First-principles data

| Crystal | Symmetry | Functional | Result |
|---|---|---|---|
| Ba2Ca2Au3 | C2/m, #12 | r²SCAN | unit-cell volume (28 atoms) 947.5 Å³ |
| AlWO5 | P4/nmm, #129 | r2SCAN+rVV10 | unit cell volume (14 atoms) 176.0 Å³; volume per atom 12.57 Å³ |
| SrPtAl2 | R3m, #160 | GGA-PBEsol | unit cell volume (hexagonal axes, 12 atoms) 276.0 Å³ |
| Zr2NbSb | Ama2 | GGA-PBEsol | volume of the unit cell (Z = 4) 322.1 Å³ |
| Y2Sc2Sb3Te | Cmmm | GGA-PBEsol | unit cell volume (16 atoms) 427.3 Å³; volume per atom 26.71 Å³ |
| BiAlO3 | R-3, #148 | r2SCAN+D3(BJ) | unit cell volume (hexagonal axes) 423.0 Å³; number of formula units Z 6 |
| CrNi7 | P4/mmm, #123 | r²SCAN | unit cell volume 86.08 Å³; number of formula units Z 1 |
| LaSc3As4 | Pm-3m | DFT-LDA | volume of the conventional unit cell 173.6 Å³; number of formula units Z 1; volume per atom 21.70 Å³ |
| zinc indium selenide | R3m, #160 | rVV10 | conventional cell volume (hexagonal axes) 578.9 Å³; number of atoms in the cell 21 |
| Sn4Si9C | Cm | r²SCAN | unit cell volume (Z = 2) 608.7 Å³; volume per atom 21.74 Å³ |
| C13H13BrN2O4 | P-1, #2 | r2SCAN+rVV10 | volume of the unit cell (Z = 2) 628.3 Å³ |
| YCd2SbO6 | R3, #146 | SevenNet-0 (machine-learned potential) | unit-cell volume (hexagonal axes) 410.7 Å³; number of atoms in the cell 30 |
| BSeF | Amm2, #38 | HSE06+D3 | cell volume V 125.6 Å³; number of formula units Z 2; volume per atom 20.93 Å³ |
| Pr8CoGa3 | P63mc, #186 | GGA-PBE | conventional cell volume (24 atoms) 685.0 Å³ |
| Ca2ZrPdO6 | Fm-3m, #225 | MACE-MPA-0 (machine-learned potential) | volume of the unit cell 521.1 Å³; number of atoms in the cell 40 |
| SnPbMg2Se2Te2 | P3m1, #156 | WC | volume of the unit cell 249.3 Å³; number of atoms in the cell 8; volume per atom 31.17 Å³ |
| Ta2WSnS8 | P3m1, #156 | vdW-DF3-opt2 | unit cell volume 235.8 Å³; number of formula units Z 1; volume per atom 19.65 Å³ |
| ZnIn2 | Fm-3m, #225 | PBE+SOC | cell volume 295.5 Å³; number of atoms in the cell 12; volume per atom 24.62 Å³ |
| Ag16Cu8TcP7Se32 | P1, #1 | r²SCAN | unit cell volume (64 atoms) 1469 Å³ |
| Sb2Al2NAs3 | P-4m2, #115 | r²SCAN | unit-cell volume (Z = 1) 189.4 Å³ |
| Ge7C | Cm, #8 | GGA-PBEsol | cell volume V 316.1 Å³; number of formula units Z 2 |
| Y8GaGe3Se4 | R-3m | r2SCAN+rVV10 | cell volume (hexagonal axes) 1188 Å³; number of formula units Z 3 |
| LiMg4V3O12 | I-42d, #122 | r²SCAN | unit cell volume (80 atoms) 886.4 Å³; volume per atom 11.08 Å³ |
| Ag2As2O7 | C2/m | r²SCAN | volume of the conventional unit cell (22 atoms) 307.6 Å³ |